Computed values

[PET-OMAD, quasi-harmonic to first order (on a structure that the potential relaxed and DFT didn't)] ZnPdCa in #189: αL (directional avg., 300 K, ML potential) = 16.4 ×10⁻⁶ K⁻¹, linear thermal expansion coefficient along the a axis at 300 K from a machine-learning potential = 15.3 ×10⁻⁶ K⁻¹, αb (300 K, MLIP) = 15.3 ×10⁻⁶ K⁻¹, αc (300 K, MLIP) = 18.8 ×10⁻⁶ K⁻¹
[PET-OMAD, quasi-harmonic to first order (on a structure that the potential relaxed and DFT didn't)] SnNb3B4 in #187: αL (directional avg., 300 K, ML potential) = 7.5 ×10⁻⁶ K⁻¹, linear thermal expansion coefficient along the a axis at 300 K from a machine-learning potential = 6.2 ×10⁻⁶ K⁻¹, αb (300 K, MLIP) = 6.2 ×10⁻⁶ K⁻¹, αc (300 K, MLIP) = 10.1 ×10⁻⁶ K⁻¹
[PET-OMAD, quasi-harmonic to first order (on a structure that the potential relaxed and DFT didn't)] ordered Hf0.5Ti0.5Re in #225: αL (directional avg., 300 K, ML potential) = 6.7 ×10⁻⁶ K⁻¹, average coefficient of linear thermal expansion between 300 and 1000 K from a machine-learned interatomic potential = 7.0 ×10⁻⁶ K⁻¹, thermodynamic Grüneisen parameter at 300 K computed with a machine-learned interatomic potential = 1.70, linear thermal expansion coefficient along the a axis at 300 K from a machine-learning potential = 6.7 ×10⁻⁶ K⁻¹, αb (300 K, MLIP) = 6.7 ×10⁻⁶ K⁻¹, αc (300 K, MLIP) = 6.7 ×10⁻⁶ K⁻¹
[a learned potential, quasi-harmonic to first order, on a structure that the potential relaxed and DFT didn't] ZnMo2B2 in #59: αL (directional avg., 300 K, ML potential) = 7.6 ×10⁻⁶ K⁻¹, average coefficient of linear thermal expansion between 300 and 1000 K from a machine-learned interatomic potential = 8.6 ×10⁻⁶ K⁻¹, thermodynamic Grüneisen parameter at 300 K computed with a machine-learned interatomic potential = 1.61, thermal pressure coefficient αK_T at 300 K (MLIP) = 4.65 MPa/K, linear thermal expansion coefficient along the a axis at 300 K from a machine-learning potential = 5.3 ×10⁻⁶ K⁻¹, αb (300 K, MLIP) = 5.9 ×10⁻⁶ K⁻¹
[a learned potential, quasi-harmonic to first order, on a structure that the potential relaxed and DFT didn't] Tm2Cd4Zn3 in C2/m: αL (directional avg., 300 K, ML potential) = 18.9 ×10⁻⁶ K⁻¹, thermodynamic Grüneisen parameter at 300 K computed with a machine-learned interatomic potential = 1.96, thermal pressure coefficient αK_T at 300 K (MLIP) = 3.99 MPa/K
[a learned potential, quasi-harmonic to first order, on a structure that the potential relaxed and DFT didn't] YAl6SiP8 in P3m1: αL (directional avg., 300 K, ML potential) = 4.7 ×10⁻⁶ K⁻¹, average coefficient of linear thermal expansion between 300 and 1000 K from a machine-learned interatomic potential = 5.7 ×10⁻⁶ K⁻¹, thermodynamic Grüneisen parameter at 300 K computed with a machine-learned interatomic potential = 0.74, thermal pressure coefficient αK_T at 300 K (MLIP) = 1.25 MPa/K, linear thermal expansion coefficient along the a axis at 300 K from a machine-learning potential = 5.4 ×10⁻⁶ K⁻¹, αb (300 K, MLIP) = 5.4 ×10⁻⁶ K⁻¹
[a learned potential, quasi-harmonic to first order, on a structure that the potential relaxed and DFT didn't] Bi5TiY3 in #193: αL (directional avg., 300 K, ML potential) = 14.9 ×10⁻⁶ K⁻¹, thermodynamic Grüneisen parameter at 300 K computed with a machine-learned interatomic potential = 1.94, thermal pressure coefficient αK_T at 300 K (MLIP) = 2.95 MPa/K, linear thermal expansion coefficient along the a axis at 300 K from a machine-learning potential = 12.9 ×10⁻⁶ K⁻¹, αb (300 K, MLIP) = 12.9 ×10⁻⁶ K⁻¹, αc (300 K, MLIP) = 18.8 ×10⁻⁶ K⁻¹
[a learned potential, quasi-harmonic to first order, on a structure that the potential relaxed and DFT didn't] Zn5Ag4Mo in #123: αL (directional avg., 300 K, ML potential) = 17.3 ×10⁻⁶ K⁻¹, thermodynamic Grüneisen parameter at 300 K computed with a machine-learned interatomic potential = 2.31, thermal pressure coefficient αK_T at 300 K (MLIP) = 6.05 MPa/K, linear thermal expansion coefficient along the a axis at 300 K from a machine-learning potential = 14.3 ×10⁻⁶ K⁻¹, αb (300 K, MLIP) = 14.3 ×10⁻⁶ K⁻¹, αc (300 K, MLIP) = 23.2 ×10⁻⁶ K⁻¹
[PET-OMat, quasi-harmonic to first order (on a structure that the potential relaxed and DFT didn't)] Os2PrB2 in #70: αL (directional avg., 300 K, ML potential) = 3.1 ×10⁻⁶ K⁻¹, average coefficient of linear thermal expansion between 300 and 1000 K from a machine-learned interatomic potential = 4.0 ×10⁻⁶ K⁻¹, thermodynamic Grüneisen parameter at 300 K computed with a machine-learned interatomic potential = 0.76, linear thermal expansion coefficient along the a axis at 300 K from a machine-learning potential = 11.5 ×10⁻⁶ K⁻¹, αb (300 K, MLIP) = 0.4 ×10⁻⁶ K⁻¹, αc (300 K, MLIP) = -2.4 ×10⁻⁶ K⁻¹
[PET-OMAD, quasi-harmonic to first order (on a structure that the potential relaxed and DFT didn't)] LiNO3 in #167: αL (directional avg., 300 K, ML potential) = 38.5 ×10⁻⁶ K⁻¹, thermodynamic Grüneisen parameter at 300 K computed with a machine-learned interatomic potential = 1.60, linear thermal expansion coefficient along the a axis at 300 K from a machine-learning potential = 33.5 ×10⁻⁶ K⁻¹, αb (300 K, MLIP) = 33.5 ×10⁻⁶ K⁻¹, αc (300 K, MLIP) = 48.5 ×10⁻⁶ K⁻¹
[a learned potential, quasi-harmonic to first order, on a structure that the potential relaxed and DFT didn't] Zn2PdMg2Pr in #38: αL (directional avg., 300 K, ML potential) = 18.1 ×10⁻⁶ K⁻¹, thermodynamic Grüneisen parameter at 300 K computed with a machine-learned interatomic potential = 1.83, thermal pressure coefficient αK_T at 300 K (MLIP) = 3.67 MPa/K, linear thermal expansion coefficient along the a axis at 300 K from a machine-learning potential = 10.2 ×10⁻⁶ K⁻¹, αb (300 K, MLIP) = 21.9 ×10⁻⁶ K⁻¹, αc (300 K, MLIP) = 22.1 ×10⁻⁶ K⁻¹
[PET-OMAD, quasi-harmonic to first order (on a structure that the potential relaxed and DFT didn't)] TaCsO2Cl2 in #189: αL (directional avg., 300 K, ML potential) = 15.9 ×10⁻⁶ K⁻¹, thermodynamic Grüneisen parameter at 300 K computed with a machine-learned interatomic potential = 0.63, linear thermal expansion coefficient along the a axis at 300 K from a machine-learning potential = 19.8 ×10⁻⁶ K⁻¹, αb (300 K, MLIP) = 19.8 ×10⁻⁶ K⁻¹, αc (300 K, MLIP) = 8.3 ×10⁻⁶ K⁻¹